DFT results

Calculations on substitutional S on the O site (SO) in Hg2P2O7·2H2O (P-1) (2i site at (0.16, 0.76, 0.02), in equilibrium with the host's decomposition products) with r²SCAN with HSE06 band edges (remark: further charges may be stable) yield a formation energy with Fermi level at valence band top (charge +1) of 4.13 eV and a formation energy with Fermi level at valence band top (charge 0) of 5.01 eV.
With MACE-MPA-0 (machine-learned potential), we obtain for Ni2Pt2Al5Si3 (Fmm2) a transverse speed of sound in a polycrystal of 2.715 km/s and an elastic Debye temperature of 363.4 K.
Calculations on an As–O defect pair (As_Si–O_i) in diamond cubic Si with hybrid DFT (HSE06) (remark: shallow levels aren't counted) yield an only stable charge of 1 e.
With DFT (r2SCAN), we obtain for Sr3InRhO6 (R-3c) a distance to the next valence band of 0.00 eV.
With DFT (r2SCAN), we obtain for Li3RhH4 (Cmcm) (300 K) a cubic forces at classical thermal displacements percent of harmonic of 23 and a four phonon percent of heat carrying phonons scattering of 18.
With DFT (r2SCAN), we obtain for TiFeIrSn (F-43m) a volume of 15 Å³ per atom.
With r²SCAN+SOC, we obtain for electrons in the conduction band of NaInS2 (R-3m) a Seebeck coefficient at 300 K (doping 1e+18 per cm³) of -487 μV/K, a Seebeck coefficient at 300 K (doping 1e+19 per cm³) of -291 μV/K, a Seebeck coefficient at 300 K (doping 1e+20 per cm³) of -119 μV/K and a Seebeck coefficient at 300 K (doping 1e+21 per cm³) of -32 μV/K.
With r²SCAN+U, we obtain for huntite-type YFe3(BO3)4 (R32) a net magnetic moment of 0.0 μB per atom.
With strained cells' levels (r²SCAN, without spin-orbit coupling), we obtain for ordered MoTe0.5Se1.5 (P3m1) a holes' deformation potential of 3.5 eV.
With r²SCAN+rVV10, we obtain for LiCeSb2 (P4/nmm) a magnetisation of 0.089 T.
Calculations on Li4TiO4 (Cmcm) with DFT (r2SCAN) yield a density of 2.61 g/cm³, an energy above competing phases of -5 meV/atom and a cohesive energy of 5.07 eV/atom.
With r²SCAN+U, we obtain for WOF3 (P2_12_12_1) (300 K) a lattice thermal conductivity (a) of 1.9 W/(m K), a lattice thermal conductivity (b) of 2.9 W/(m K) and a lattice thermal conductivity (c) of 2.5 W/(m K).
Calculations on ordered YSb0.2As0.8 (I4/m) with r²SCAN+rVV10 yield a quadrupole coupling size (As) of 10.7 MHz and a highest NQR line (As) of 5.40 MHz.
With r²SCAN+rVV10, we obtain for C16H38Br2N2O2 (P-1) a bulk modulus of 14 GPa.
Calculations on TlPb2LaBr8 (P2/m) with r²SCAN+rVV10 yield an energy above hull of 91 meV/atom, a cohesive energy of 3.43 eV/atom, a density of 5.16 g/cm³ and a formation energy with spin-orbit coupling of -1.314 eV/atom.
Calculations on ordered Zr0.5Ti0.5O2 (Pmmm) (under uniaxial strain of +2.4% in the [010] direction) with rigid-ion Morse (force field) yield an energy relative to the unstrained cell of 8.844 meV/atom and a uniaxial stress, positive in tension of 9.756 GPa.
With hybrid DFT (HSE06), we obtain for Cl on O's site in amorphous Nb2O5 (mean over sites) (remark: this method missed its lab check; a learned potential made the glass; only 1 of 6 sites gave a value) a vertical level above valence band (charge +1 to 0) of 4.42 eV, a vertical level below conduction band (charge +1 to 0) of 0.03 eV, a vertical level above valence band (charge 0 to -1) of 4.12 eV and a vertical level below conduction band (charge 0 to -1) of 0.22 eV.
Calculations on a vacant I site (VI) in TaTe4I (P-1) (chemical potentials set by the host's decomposition products) with r²SCAN+rVV10 with HSE06 band edges yield a formation energy with Fermi level at valence band top (charge +3) of 0.36 eV, a formation energy with Fermi level at valence band top (charge +1) of 0.00 eV and a formation energy with Fermi level at valence band top (charge 0) of 0.67 eV.
Calculations on CsRbLi2ZrSe4 (P2) with DFT (r2SCAN) yield a lowest optical phonon at the zone centre (negative if imaginary) of 24.47 cm⁻¹.
With r²SCAN+SOC, we obtain for eta-carbide Mo4Co2C an orbital moments (spins along a, Co) of 0.040 μB.
Calculations on Ba4Fe2PtO10 (Cmce) with r²SCAN+U yield a mean Bader charge (Ba) of 1.61 e, a mean Bader charge (Fe) of 1.89 e, a mean Bader charge (Pt) of 1.50 e and a mean Bader charge (O) of -1.17 e.
With DFT (r2SCAN), we obtain for CaZn2As2 (P-3m1) a mean electron effective mass of 0.19 electron masses.
With N12, we obtain for ordered Mg0.25Cd0.25Zn0.5O (Cmmm) (+0.75% [010]/[001] shear strain) a lowest optical phonon at the zone centre (negative if imaginary) of -50.84 cm⁻¹.
Calculations on Tl2Ac2PaS6 (C2/m) with r²SCAN+rVV10 shifted to the HSE06 gap yield a calculated onset above band gap of 0.06 eV, an onset of direct absorption at 10 per μm of 4.77 eV, a direct absorption at 589 nm of 0.00 per μm and an efficiency of an ideal solar cell 0.5 μm thick by direct absorption of 13.5 %.
Calculations on the interface of β-Al0.25Ga1.75O3 with β-AlGaO3, strained to β-Ga2O3 (001) with a dielectric-dependent hybrid+SOC yield an electron barrier from the first layer into the second of 0.720 eV, a calculated first layer's gap of 5.231 eV and a calculated second layer's gap of 6.044 eV.
Calculations on ZnIr2S4 (Fd-3m) with DFT (r2SCAN) yield a formation energy of -0.7 eV per atom.
With r²SCAN+rVV10, we obtain for BaF2 (111)/CaF2 (111) a work of separation of 0.457 J/m², a shortest distance across of 2.20 Å and an interface dipole of -0.357 eV.
With r²SCAN+rVV10, we obtain for Sc2C (0001)/Ga3PO7 (11-20), coincidence cell 2 a shortest distance across of 2.08 Å.
Calculations on holes in Bi2Se2S (R3m) with r²SCAN+SOC (remark: The undoped crystal's own electrons and holes change the coefficient by 10 μV/K or more up to 10¹⁸ per cm³ at 300 K, up to 10¹⁹ at 600 K and up to 10²⁰ at 900 K, and the second set's often at heavier doping and lower temperature too. Those values, of which some even have their sign reversed, hang on the gap, and on giving electrons and holes the same relaxation time. r2SCAN usually makes a gap too narrow. HSE06 gives these bands a gap of 0.38 eV) yield a Seebeck coefficient at 600 K (doping 1e+19 per cm³) of 321 μV/K, a Seebeck coefficient at 600 K (doping 1e+20 per cm³) of 269 μV/K and a Seebeck coefficient at 600 K (doping 1e+21 per cm³) of 119 μV/K.
With DFT (r2SCAN), we obtain for Fe2As3 (R-3c) a nearest neighbours (Fe–As) of 2.33 Å.
With DFT (r2SCAN), we obtain for Sc3Pd2Au3 (P-62m) a nearest neighbours (Sc–Pd) of 2.74 Å and a nearest neighbours (Pd–Au) of 2.82 Å.
Calculations on Al2Te2Se (Imm2) with DFT (r2SCAN) yield a formation energy of -0.7 eV per atom.